First-principles data

When Y2NpO6 [Immm, no. 71] is calculated with r²SCAN+U, the energy above hull is 8 meV/atom and the density is 7.55 g/cm³.
We ran r²SCAN on Ba3CaPt2O9 [C2/c, no. 15] and found that its log moment slope with log volume is 0.03 and its hydrostatic bulk modulus is 95.9 GPa.